DFT results

Q: What does DFT (r2SCAN) give for Cu2CdGeS4 (I-42m)?
A: The ρ is 4.63 g/cm³ and the cohesive energy per atom is 3.58 eV per atom.
Experiment gives Cu2CdGeS4 (orthorhombic, Pmn21) a density of 4.6067 g/cm³ (from X-ray cell).